Y2ScHf3N6 (C2/m, #12) by r²SCAN -> principal EFG component V_zz at the Y site -2.67 ×10²¹ V/m², asymmetry parameter η of the Y EFG tensor 0.29, principal EFG component V_zz at the Sc site -0.51 ×10²¹ V/m², asymmetry parameter η of the Sc EFG tensor 0.32, absolute value of the nuclear quadrupole coupling constant of scandium 2.70 MHz, frequency of the uppermost Sc NQR line 0.573 MHz
Cu2AgZn8 (C2/m, #12) by r²SCAN -> copper 3d occupation number per atom 9.8, band center ε_3d − E_F of occupied Cu states -3.63 eV, silver 4d occupation number per atom 9.8, band center ε_4d − E_F of occupied Ag states -5.90 eV, zinc 3d occupation number per atom 10, band center ε_3d − E_F of occupied Zn states -8.07 eV
Sc2IrCo (Fm-3m, #225) by r²SCAN -> ΔE_f -0.8 eV/atom
wurtzite AlN, interstitial As by HSE -> (3+/2+) charge transition level above the VBM 2.09 eV, (3+/2+) charge transition level below the CBM 3.51 eV, acceptor ionization energy (0/−) 3.37 eV, (0/−) charge transition level below the CBM 2.23 eV